DFT results

r²SCAN predicts that CaAg$_2$ in Fd-3m has a field gradient Vzz (Ca) of 0.00 ×10²¹ V/m², a field gradient Vzz (Ag) of -6.88 ×10²¹ V/m² and a field gradient's asymmetry (Ag) of 0.00.
r²SCAN gives Ta3ZnC2 in P63/mmc a permittivity at 633 nm (ε1) of 5.5 and a permittivity at 633 nm (ε2) of 30.